Simulation summary

Crystal & Symmetry & Method & Result \\
\hline
AgCuGa$_{2}$Te$_{3}$S & Cm & r²SCAN+SOC & conventional cell volume 423.5 Å³; number of atoms in the cell 16 \\
Cu$_5$AgY$_{18}$Si$_6$S$_{42}$ & R3, No. 146 & r²SCANh & conventional cell volume (hexagonal axes) 4350 Å³; number of atoms in the cell 216 \\
GaAlAu$_2$O$_4$ & R$\bar{3}$m, No. 166 & DFT-LDA & cell volume V (hexagonal axes) 269.5 Å³; number of formula units Z 3; volume per atom 11.23 Å³ \\
ZnLiRbSe$_2$ & I$\bar{4}$m2, No. 119 & DFT (PBEsol) & unit cell volume 236.5 Å³; number of formula units Z 2 \\
Mo$_3$V & Immm, No. 71 & LAK & unit-cell volume 125.4 Å³; number of formula units Z 2 \\
SnCu$_4$Zr & F$\bar{4}$3m, No. 216 & r2SCAN meta-GGA & cell volume V 354.2 Å³; number of formula units Z 4; volume per atom 14.76 Å³ \\
ThBeAl & P-6m2 & r2SCAN meta-GGA & unit cell volume (Z = 1) 63.00 Å³ \\
CuH & Fm-3m & PET-OMat-S (machine-learned potential) & volume of the conventional unit cell (8 atoms) 59.14 Å³ \\
GaAlLi$_2$Te$_2$Se$_2$ & P1, No. 1 & r2SCAN meta-GGA & unit cell volume 423.1 Å³; number of formula units Z 2 \\
FeTa$_3$ & P4/mmm, No. 123 & SOGGA & cell volume 62.86 Å³; number of formula units Z 1 \\
SnCaS$_2$ & P4/nmm, No. 129 & PET-OMAD-S (machine-learned potential) & volume of the conventional unit cell (8 atoms) 185.4 Å³ \\
BiSnCu & F$\bar{4}$3m, No. 216 & DFT-LDA & volume of the conventional unit cell 276.3 Å³; number of atoms in the cell 12; volume per atom 23.02 Å³ \\
K3Ag3Sb2 & R-3m & PET-OMat-S (machine-learned potential) & cell volume (hexagonal axes) 773.9 Å³; number of formula units Z 3 \\
LaC2 & Pa-3 & DFT (PBE) & volume of the unit cell (Z = 4) 214.7 Å³; volume per atom 17.89 Å³ \\
Ra$_4$AsP$_3$H$_4$ & R3m, No. 160 & PET-MAD-S 1.6 (machine-learned potential) & unit cell volume (hexagonal axes, 36 atoms) 958.8 Å³ \\
AgSn2 & Fm-3m & r2SCAN meta-GGA & unit-cell volume 305.7 Å³; number of formula units Z 4 \\
CaSrF$_4$ & Cmcm, No. 63 & DFT (PBEsol) & conventional cell volume 422.4 Å³; number of formula units Z 4 \\
Ag$_2$Lu & I4/mmm, No. 139 & r2SCAN meta-GGA & conventional cell volume (Z = 2) 120.4 Å³; volume per atom 20.06 Å³ \\
Au$_9$Pd$_2$Mn & P4/mmm, No. 123 & r2SCAN meta-GGA & volume of the unit cell 202.6 Å³; number of atoms in the cell 12 \\
MnNa$_2$O$_2$ & Immm, No. 71 & r2SCAN meta-GGA & unit cell volume (10 atoms) 129.0 Å³ \\
AsBiBr4Sb2Sr8 & Pm & r2SCAN meta-GGA & unit-cell volume 582.9 Å³; number of atoms in the cell 16; volume per atom 36.43 Å³ \\
Fe$_6$ZrGe$_6$ & P6/mmm, No. 191 & r2SCAN meta-GGA & cell volume V 180.7 Å³; number of atoms in the cell 13 \\
La$_3$Te$_4$O$_{10}$Cl$_5$ & P$\bar{1}$, No. 2 & r2SCAN meta-GGA & conventional cell volume 433.4 Å³; number of formula units Z 1; volume per atom 19.70 Å³ \\
AlGaCu$_2$Te$_4$ & Pmn2$_1$, No. 31 & r²SCAN+rVV10 & volume of the conventional unit cell 431.4 Å³; number of atoms in the cell 16 \\
BaCaHf$_{2}$O$_{6}$ & I$\bar{4}$2m & MACE-MPA-0 (machine-learned potential) & unit cell volume 279.9 Å³; number of formula units Z 2 \\
MoW$_2$Nb$_3$ & Amm2, No. 38 & DFT (PBEsol) & cell volume (12 atoms) 196.4 Å³ \\
SnAuCa$_2$ & P4/mmm, No. 123 & r2SCAN meta-GGA & volume of the unit cell 103.7 Å³; number of atoms in the cell 4 \\
ScB$_{12}$ (scandium dodecaboride) & Fm$\bar{3}$m, No. 225 & DFT (PBEsol) & volume of the unit cell 401.6 Å³; number of atoms in the cell 52 \\
Hf$_4$GeC$_2$Bi & P$\bar{6}$m2, No. 187 & r2SCAN meta-GGA & cell volume 135.8 Å³; number of formula units Z 1 \\
Ga$_3$CdSr & I$\bar{4}$m2, No. 119 & r²SCAN+rVV10 & volume of the unit cell (10 atoms) 217.6 Å³ \\
PdCs$_2$Se$_2$ & Immm, No. 71 & r²SCAN+SOC & cell volume 326.8 Å³; number of atoms in the cell 10; volume per atom 32.68 Å³ \\
Ni3B & Pnma & PET-OMat (a learned potential that was trained on PBE), at its own relaxed structure and not DFT's & volume of the conventional unit cell 150.1 Å³; number of formula units Z 4 \\